Calculated properties

Within a learned potential, in random cells that it relaxed and DFT didn't, Ga5Al3TiO14 in P1 (pair: Al Ga) is found to have an ordering energy ΔE_ord from a machine-learned interatomic potential, in cells optimised with that potential and not with DFT of 0.0 meV per atom.